Computed values

When MnV2O4 in I41/a (start: r²SCAN) is calculated with G₀W₀@r2SCAN, the CBM spin splitting (G0W0, r²SCAN starting point) is 0.26 eV and the spin splitting ΔE_VBM (G₀W₀/r²SCAN) is 1.44 eV.